## hexagonal RaGdSi4N7 in P63mc, no. 186
DFT-HSE06 results
computed least direct gap: 4.19 eV
computed band gap with spin-orbit coupling: 3.98 eV

## monoclinic C12H17NS2 in P21, no. 4
DFT-HSE06 results
computed least direct gap: 3.92 eV
computed band gap with spin-orbit coupling: 3.92 eV